{"formula": "PbSnO3", "sg": "No. 63", "xc": "PET-OMat-S (machine-learned potential)", "unit cell volume (20 atoms) [Å³]": 293.8}